formula	space group	functional	unit cell volume [Å³]	number of formula units Z
SnCd5S4Se2	P-3m1	PBEsol	253.8	1